Calculated properties

When MgRhZn (space group Imma) is calculated with PBEsol, the conventional cell volume (Z = 4) is 185.3 Å³.
When Ni6TiGe4 (space group P-6m2) is calculated with MACE-MPA-0 (machine-learned potential), the conventional cell volume (Z = 1) is 143.5 Å³.
We ran HSE06 on Au4Ag4Ge (space group I4/mmm) and found that its conventional cell volume (18 atoms) is 316.6 Å³.
We ran PBE+D3(BJ) on CdSn2ZnO4 (space group P4/nmm) and found that its conventional cell volume is 248.4 Å³, its number of atoms in the cell is 16 and its volume per atom is 15.52 Å³.
We ran MACE-MPA-0+D3(BJ) (machine-learned potential) on C5SiN8 (space group R-3m) and found that its conventional cell volume (hexagonal axes) is 277.8 Å³ and its number of atoms in the cell is 42.
We ran HSE06 on Ca3Y3As2PS3 (space group Cm) and found that its conventional cell volume is 573.8 Å³, its number of formula units Z is 2 and its volume per atom is 23.91 Å³.
When CrMoB8 (space group C2/m) is calculated with PET-OMat-S (machine-learned potential), the conventional cell volume (Z = 2) is 160.4 Å³.
We ran PBEsol on Ba3HfZrTiO9 (space group P3m1) and found that its conventional cell volume is 206.8 Å³ and its number of formula units Z is 1.
When ZnPd2SiO5 (space group P2/m) is calculated with r2SCAN, the conventional cell volume (36 atoms) is 443.9 Å³.
When SrSn8 (space group P-3m1) is calculated with r2SCAN+rVV10, the conventional cell volume (9 atoms) is 308.1 Å³ and the volume per atom is 34.23 Å³.
When Pd5Te2 (space group C2/m) is calculated with r2SCAN, the conventional cell volume (Z = 4) is 490.3 Å³.
When RhLi7 (space group Fm-3m) is calculated with MACE-MPA-0 (machine-learned potential), the conventional cell volume (Z = 4) is 506.1 Å³.
We ran r2SCAN on UPd2Ge2 (space group I4/mmm) and found that its conventional cell volume (10 atoms) is 185.2 Å³.
When ordered InP0.5As0.5 (space group R3m) is calculated with PET-OMAD-S (machine-learned potential), the conventional cell volume (hexagonal axes, 24 atoms) is 643.0 Å³ and the volume per atom is 26.79 Å³.
When ZrNbSn2Se8 (space group Pm) is calculated with r2SCAN+D3(BJ), the conventional cell volume is 308.6 Å³ and the number of atoms in the cell is 12.
When Sn7Ge6Si3 (space group Pm) is calculated with HSE06, the conventional cell volume is 435.3 Å³, the number of formula units Z is 1 and the volume per atom is 27.21 Å³.
We ran rVV10 on SnCdO2 (space group P4mm) and found that its conventional cell volume is 71.88 Å³, its number of formula units Z is 1 and its volume per atom is 17.97 Å³.
We ran r2SCAN on BaMn3O4 (space group Fm-3m) and found that its conventional cell volume is 862.7 Å³, its number of atoms in the cell is 64 and its volume per atom is 13.48 Å³.
We ran HSE06 on ScTaNi4Ga2 (space group P-6m2) and found that its conventional cell volume (Z = 1) is 110.4 Å³ and its volume per atom is 13.80 Å³.
We ran LDA on CaLaGaSn (space group Amm2) and found that its conventional cell volume (Z = 2) is 221.2 Å³.
When InB2N3 (space group Cm) is calculated with PBE, the conventional cell volume (24 atoms) is 265.4 Å³ and the volume per atom is 11.06 Å³.
We ran r2SCAN on BaPr4Ni5 (space group Cmcm) and found that its conventional cell volume is 974.8 Å³, its number of atoms in the cell is 40 and its volume per atom is 24.37 Å³.
When LaCoSi3 (space group I4mm) is calculated with PBEsol, the conventional cell volume (Z = 2) is 164.6 Å³.
We ran MACE-MPA-0 (machine-learned potential) on Sc2AlGa3N6 (space group Cm) and found that its conventional cell volume is 258.9 Å³, its number of formula units Z is 2 and its volume per atom is 10.79 Å³.
When ordered Ga0.5Al0.5As0.5Sb0.5 (space group R3m) is calculated with PBEsol, the conventional cell volume (hexagonal axes) is 309.4 Å³ and the number of atoms in the cell is 12.
We ran r2SCAN on ZrNb2O5 (space group P6_3mc) and found that its conventional cell volume (Z = 2) is 172.0 Å³.
When AgCuPdSn (space group Pm) is calculated with PBEsol, the conventional cell volume (8 atoms) is 127.2 Å³.
When BaInO3 (space group Pm-3m) is calculated with r2SCAN, the conventional cell volume is 75.70 Å³ and the number of formula units Z is 1.
When InGaAlSb3 (space group Cc) is calculated with r2SCAN, the conventional cell volume (Z = 4) is 744.4 Å³ and the volume per atom is 31.02 Å³.
When SrCu2Te2 (space group P-3m1) is calculated with BEEF-vdW, the conventional cell volume is 134.0 Å³ and the number of formula units Z is 1.
When ZnO (space group R3m) is calculated with PBEsol, the conventional cell volume (hexagonal axes, Z = 9) is 212.1 Å³.
We ran WC on In5As4Sb (space group R3m) and found that its conventional cell volume (hexagonal axes, 30 atoms) is 901.2 Å³.